Computed values

BaCsP7 (space group P21/m) / r²SCAN+rVV10 / magnetic moment: 0.00 μB/formula unit
Ru2IrO7 (space group C2/c) / r²SCAN+rVV10 / magnetic moment: 0.00 μB/formula unit
AgCo7 (space group Fm-3m) / LDA (remark: another spin order may be lower) / magnetic moment: 10.94 μB/formula unit
Ni4O5Zn (space group Immm) / PBEsol (remark: not the ground state) / magnetic moment: 5.87 μB/formula unit